Calculated properties

compound  space group  functional  adsorption energy of H by HSE06 [eV]  adsorption energy of S by HSE06 [eV]  adsorption energy of H less that of S by HSE06 [eV]
MoAl₂ (011) surface  #70  the study of adsorption in HSE06 (starting from r2SCAN's structures)  -1.03  -2.33  1.30